DFT results

crystal  symmetry  theory  result
trigonal Ru3Ba6O12Cl2  #164  DFT-r2SCAN  in-plane (ab) electron effective mass 7.9 m₀
orthorhombic C5H6ClN3O  #62  r2SCAN+rVV10  conduction-band effective mass along b 2.3 m₀; electron effective mass me* along the a direction 21 m₀; electron effective mass along [001] 27 m₀
tetragonal CeCsF6  #84  DFT-r2SCAN  in-plane (ab) electron effective mass 6.2 m₀
monoclinic KGeH  #11  r2SCAN+rVV10  conduction-band effective mass along b 0.084 m₀; electron effective mass me* at 12° from the (001) normal 0.22 m₀; effective mass mn* for electrons 12° away from the a axis 2.2 m₀